Simulation summary

TaLuSe4 [P2/c, no. 13], at p = 1 GPa | HSE06 | maximum first-shell Ta–neighbour separation r_max: 2.649 Å | ΔV/V0: -1.411 %